Computed values

[r2SCAN+rVV10] amorphous C70Si23H7 at 2.629 g/cm³ (remark: a learned potential made the glass): E-modulus = 237.901 GPa, average coordination number = 3.571, average nearest-neighbor bond length = 1.718 angstrom, energy of formation = 0.473 eV atom⁻¹, pressure P = 3.567 GPa